Calculated properties

We ran DFT-HSE06 on Ba₃Sb₂O₈ [R3̄m] and found that its complexity factor of the electrons in HSE06 is 1, its electron mass in HSE06, in the lightest direction is 0.38 mₑ, its electron mass in HSE06, in the heaviest direction is 0.45 mₑ, its least vertical distance from the electrons' band to the next, near its edge, in HSE06 is 1.06 eV, its assured complexity factor of the electrons in HSE06 is 1 and its assured density-of-states mass of the electrons in HSE06 is 0.42 mₑ.